First-principles data

* KHg4Sb3 (R-3m): r²SCAN unit cell volume (hexagonal axes) 786.0 Å³, number of formula units Z 3
* La2Pd6As3 (P-62m): r²SCAN volume of the conventional unit cell 212.7 Å³, number of formula units Z 1, volume per atom 19.34 Å³
* Sc3ZrSn2 (P-4m2): PET-MAD-S 1.6 (machine-learned potential) cell volume 144.5 Å³, number of atoms in the cell 6, volume per atom 24.08 Å³
* ordered Mg0.5Cd0.5Te (Pmc21): HSE06 unit cell volume (8 atoms) 276.5 Å³